With r2SCAN, we obtain for 24R-silicon carbide [R3m] (at 600 kelvin) an a-axis phonon thermal conductivity κ$_{ph}$ of 150 W/m-K, a b-axis lattice thermal conductivity of 150 W/m-K and a LTC along the c-axis of 110 W/m-K. Calculations on gadolinium oxytelluride [I4/mmm] (at 300 kelvin) with r2SCAN yield a phononic part of the thermal conductivity of 5.1 W/m-K, an isotope-pure lattice thermal conductivity (LTC) of 5.1 W/m-K, a lattice contribution to the thermal conductivity with 100 nm grains of 4.1 W/m-K, a thermal diffusivity due to phonons of 2.8 mm²/s, a C$_V$ of 1.82 MJ/(m³ K) and a heat-capacity-weighted mean anharmonic linewidth relative to frequency (%) of 2.1.